Calculated properties

When Nb4NiSi (P4/mcc) is calculated with r2SCAN, the unit cell volume (12 atoms) is 191.3 Å³ and the volume per atom is 15.94 Å³.
We ran r2SCAN+rVV10 on TiCrO5 (Cc, monoclinic) and found that its volume of the unit cell (28 atoms) is 362.0 Å³.
When ThCdBr6 (C2/m, monoclinic) is calculated with HSE06+D3(BJ), the cell volume V is 518.9 Å³ and the number of formula units Z is 2.
When Al2Ni5Co (Amm2, orthorhombic) is calculated with r2SCAN, the unit-cell volume is 177.1 Å³ and the number of formula units Z is 2.
When ZnAu2Mg3 (Cmmm, orthorhombic) is calculated with PBEsol, the cell volume is 206.7 Å³, the number of formula units Z is 2 and the volume per atom is 17.23 Å³.
When Ga4Ti2Hf (Immm, orthorhombic) is calculated with PBEsol, the cell volume (14 atoms) is 225.5 Å³ and the volume per atom is 16.11 Å³.
When Cu5IrZr6 (Cmmm, orthorhombic) is calculated with PBEsol, the unit-cell volume (Z = 2) is 405.9 Å³.
When MnNiBi2O6 (C2/c, monoclinic) is calculated with r2SCAN+U, the conventional cell volume is 469.6 Å³, the number of atoms in the cell is 40 and the volume per atom is 11.74 Å³.
We ran HSE06 on InScYN3 (P2/m, monoclinic) and found that its unit-cell volume (Z = 2) is 153.5 Å³.
We ran rev-vdW-DF2 on ZnSnS2 (R3m, rhombohedral) and found that its volume of the unit cell (hexagonal axes, 12 atoms) is 295.6 Å³.
We ran MACE-MPA-0 (machine-learned potential) on InGa3O6 (Cm) and found that its unit cell volume is 235.8 Å³ and its number of atoms in the cell is 20.
We ran r2SCAN on Al2Ti2CN (Imm2, orthorhombic) and found that its unit-cell volume is 145.9 Å³ and its number of formula units Z is 2.
When Ga7N3Sb4 (R3, rhombohedral) is calculated with HSE06, the cell volume (hexagonal axes, 42 atoms) is 818.5 Å³ and the volume per atom is 19.49 Å³.
When cubic ZrMgF6 is calculated with r2SCAN, the unit-cell volume is 508.2 Å³ and the number of atoms in the cell is 32.
We ran r2SCAN+U on Zn2Ni7O10 (C2/m) and found that its unit-cell volume is 362.1 Å³, its number of atoms in the cell is 38 and its volume per atom is 9.530 Å³.
When InZnFe6N2 (C2/m, monoclinic) is calculated with r2SCAN+rVV10, the unit cell volume (20 atoms) is 229.6 Å³.
We ran r2SCAN on Pt2PdEr (P4/mmm, tetragonal) and found that its cell volume V (4 atoms) is 67.24 Å³ and its volume per atom is 16.81 Å³.
When RhFeO3 (R3m, rhombohedral) is calculated with r2SCAN+U, the volume of the unit cell (hexagonal axes) is 161.1 Å³ and the number of atoms in the cell is 15.
We ran r2SCAN on NiMn28 (I-43m, cubic) and found that its unit cell volume is 814.3 Å³, its number of atoms in the cell is 58 and its volume per atom is 14.04 Å³.
We ran PBEsol on alpha-PbO2-type GeO2 (Pbcn) and found that its cell volume (Z = 4) is 110.8 Å³.
We ran r2SCAN on KBBF (Be2KBO3F2) and found that its unit cell volume (hexagonal axes, 27 atoms) is 313.2 Å³.
When InCuO2 (P4mm, tetragonal) is calculated with SevenNet-l3i5 (machine-learned potential) (remark: doubtful: it relaxed to a cell whose proportions differ from the given one's by over 8%), the unit cell volume is 55.43 Å³, the number of formula units Z is 1 and the volume per atom is 13.86 Å³.
When SnPbSi3Ge5 (P1) is calculated with PBEsol, the conventional cell volume (Z = 1) is 243.1 Å³.
When Mo2V (P21/m, monoclinic) is calculated with r2SCAN, the volume of the conventional unit cell is 89.20 Å³ and the number of atoms in the cell is 6.